Calculated properties

1. tetragonal YOCl (space group P4/nmm), at 600 K: r2SCAN meta-GGA median MFP of heat-carrying phonons 2.4 nm, median vg of heat-carrying phonons 3.2 km/s, median relaxation time τ of the heat carriers 0.87 ps
2. monoclinic Cu3In3O8 (space group No. 14), calculated at 300 K: r2SCAN meta-GGA median MFP of heat-carrying phonons 74 nm, median vg of heat-carrying phonons 2.8 km/s, median relaxation time τ of the heat carriers 22 ps
3. rhombohedral Ca2TeSe (space group No. 166), calculated at 600 K: r2SCAN+rVV10 median MFP of heat-carrying phonons 16 nm, median vg of heat-carrying phonons 2.2 km/s, median relaxation time τ of the heat carriers 7.6 ps
4. Li2MnO2 (space group P-3m1), at 300 K: r2SCAN+U median MFP of heat-carrying phonons 21 nm, median vg of heat-carrying phonons 4.2 km/s, median relaxation time τ of the heat carriers 5.1 ps
5. orthorhombic ZnScAlS4 (space group No. 74), calculated at 300 K: r2SCAN meta-GGA median MFP of heat-carrying phonons 110 nm, median vg of heat-carrying phonons 3.5 km/s, median relaxation time τ of the heat carriers 29 ps
6. SrCaO2 (space group R-3m), at 600 K: r2SCAN meta-GGA median MFP of heat-carrying phonons 13 nm, median vg of heat-carrying phonons 3.4 km/s, median relaxation time τ of the heat carriers 3.6 ps
7. orthorhombic SrCaMgSbAs (space group No. 36), calculated at 600 K: r2SCAN+rVV10 median MFP of heat-carrying phonons 15 nm, median vg of heat-carrying phonons 2.1 km/s, median relaxation time τ of the heat carriers 5.9 ps
8. tetragonal MgZnSi2P4 (space group No. 82), calculated at 600 K: r2SCAN meta-GGA median MFP of heat-carrying phonons 140 nm, median vg of heat-carrying phonons 3.7 km/s, median relaxation time τ of the heat carriers 30 ps